compound & symmetry & theory & net magnetization [μB per atom] \\
\hline
YZrBi & I4/mmm & PBE & 0.0 \\
ThNF & R-3m & r2SCAN+rVV10 & 0.0 \\
KAg4As2 & R-3m & r2SCAN+rVV10 & 0.0 \\
Ir2B3 & C2/m & r2SCAN & 0.0 \\
TaVN2 & P63/mmc & r2SCAN & 0.0 \\
Hg3V2O8 & P-1 & r2SCAN+rVV10 & 0.0 \\
HgHfS2 & R-3m & r2SCAN+rVV10 & 0.0 \\
Na2MoO4 & Fddd & r2SCAN & 0.0 \\